Calculations on Rb$_{2}$CoRh$_{2}$S$_{4}$ (space group #69) with r²SCAN yield a heat of formation of -0.8 eV/atom.